Crystal  Symmetry  System  Method  Result
orthorhombic Ti₄CuO₂  Cmcm, #63  -  r²SCAN  interband contribution to ε2 at 0.5 eV 52; interband contribution to ε2 at 0.75 eV 55; interband contribution to ε2 at 1 eV 39; interband contribution to ε2 at 1.25 eV 33; interband contribution to ε2 at 1.5 eV 26; interband contribution to ε2 at 2 eV 20
rhombohedral In₂Ga₂AlN₅  R3m, #160  -  CAM-B3LYP+SOC  calculated E_gap 4.6 eV
C22H34Al2N2  P-1  -  r²SCAN+rVV10  electron m* at 6° relative to [101] 2.1 m0; electron effective mass at 9° from the normal to the ac plane 17 m0
Mo9Mn3C4  P63/mmc  -  r²SCAN  mass density 8.49 g cm⁻³; E_hull (compound itself excluded from the hull) 159 meV atom⁻¹; E_coh per atom 5.62 eV/atom; density of states at the Fermi energy 0.57 per eV per atom
tetragonal WPd₃  I4/mmm, #139  at 10 GPa  GGA-PBEsol  lowest Γ-point phonon frequency excluding acoustic modes (imaginary reported as negative) 138.5 1/cm
trigonal TaNb₄V  P3̄m1, #164  -  r²SCAN  ratio of absorption cross-section to particle volume for a small sphere suspended in water at wavelengths of 400 to 700 nm 14 μm²/μm³; ratio of absorption cross-section to particle volume for a small sphere suspended in water at wavelengths of 700 to 1350 nm 3.6 μm²/μm³
hexagonal ZnNb₃Se₆  P6₃22, #182  -  r²SCAN, with independent particles  film extinction coefficient at 365 nm 1.26; film n at 365 nm 2.93
rhombohedral CsClF₆(112̄0)  R3̄m, #166  11.4 Å film  HSE  calculated E_gap 4.2 eV